formula; symmetry; method; result
tetragonal Ga2SbBi; P-4m2; DFT (LDA); "cell volume V 116.2 Å³; number of formula units Z 1; volume per atom 29.04 Å³"
orthorhombic Mg2Au8Zn; Immm; DFT-r2SCAN; "conventional cell volume 385.7 Å³; number of formula units Z 2"
orthorhombic WOI3; Immm; r2SCAN+rVV10; "cell volume 601.2 Å³; number of atoms in the cell 20"
tetragonal NaGaPbO4; I-4; MS0; "unit-cell volume 231.9 Å³; number of atoms in the cell 14; volume per atom 16.56 Å³"
rhombohedral Si2CGe; R3m; DFT-PBEsol; "conventional cell volume (hexagonal axes) 189.1 Å³; number of atoms in the cell 12; volume per atom 15.76 Å³"
B2 AlCo; Pm-3m; DFT-r2SCAN; "cell volume V 22.45 Å³; number of atoms in the cell 2"
D019 Ni3Sn; -; DFT-PBEsol; "cell volume 99.35 Å³; number of atoms in the cell 8; volume per atom 12.42 Å³"
cubic ordered Cs0.75Rb0.25I; Pm-3m; PET-OMAD-S (machine-learned potential); "cell volume V 432.0 Å³; number of atoms in the cell 8"
trigonal Pd2HgTe3; P-3m1; PW91; "volume of the unit cell 306.5 Å³; number of atoms in the cell 12"
monoclinic Cd2Sn2AsP3; C2; DFT-PBEsol; "cell volume 412.4 Å³; number of formula units Z 2"
Sn3S5Te; P31m; rVV10; "volume of the unit cell (9 atoms) 228.9 Å³; volume per atom 25.43 Å³"
MgPbSe2; P-3m1; DFT-HSE06; cell volume V (Z = 1) 99.89 Å³
orthorhombic Rb2NaAgTiSe4; C222; BEEF-vdW; cell volume V (18 atoms) 596.3 Å³
cubic Au7Ge; Fm-3m; sX-LDA; "conventional cell volume 556.3 Å³; number of formula units Z 4"
cubic perovskite KPaO3; -; r2SCAN+rVV10; conventional cell volume (Z = 1) 82.05 Å³
monoclinic Cu5AuAgIn5; Cm; SevenNet-l3i5 (machine-learned potential); "volume of the conventional unit cell 462.0 Å³; number of formula units Z 2"